Computed values

Experiment gives MoO3 (orthorhombic, Pnma) a density of 4.692 g/cm³. Experiment gives MoO3 (rhombic, Pnma) a cohesive energy of 5.5367 eV per atom (0 K). r2SCAN predicts that cubic molybdenum trioxide has an E_above_hull of 116 meV per atom, a cohesive energy E$_{c}$ of 5.49 eV atom⁻¹ and a theoretical density of 4.39 g/cc.
r2SCAN+rVV10 gives Sr2BiF (Cmce) an E_above_hull of 99 meV per atom, a cohesive energy E$_{c}$ of 4.06 eV atom⁻¹, a theoretical density of 5.49 g/cc and a DFT+SOC formation energy of -2.211 eV atom⁻¹.